We ran r²SCAN on tantalum trialuminide (TaAl3) [Pmmn] and found that its ratio of absorption cross-section to particle volume for a small sphere suspended in water at wavelengths of 400 to 700 nm is 7.2 μm²/μm³ and its ratio of absorption cross-section to particle volume for a small sphere suspended in water at wavelengths of 700 to 1350 nm is 2.4 μm²/μm³.

We ran r²SCAN on Au4InSb [Cm] and found that its ratio of absorption cross-section to particle volume for a small sphere suspended in water at wavelengths of 400 to 700 nm is 15 μm²/μm³ and its ratio of absorption cross-section to particle volume for a small sphere suspended in water at wavelengths of 700 to 1350 nm is 3.0 μm²/μm³.